{"compound": "BiPtS", "space_group": "P213", "method": "r²SCAN", "Bi 6s PDOS at EF (states/eV/Bi atom)": 0.10, "Bi 6p PDOS at EF (states/eV/Bi atom)": 0.17, "Pt 5d PDOS at EF (states/eV/Pt atom)": 0.60, "S 3p PDOS at EF (states/eV/S atom)": 0.45}
{"compound": "Ag2CdSnSe4", "space_group": "Pm", "method": "r2SCAN+rVV10", "Ag 4d PDOS at EF (states/eV/Ag atom)": 0.030, "Cd 4d PDOS at EF (states/eV/Cd atom)": 0.006, "Sn 5s PDOS at EF (states/eV/Sn atom)": 0.015, "Sn 5p PDOS at EF (states/eV/Sn atom)": 0.014, "Se 4p PDOS at EF (states/eV/Se atom)": 0.065}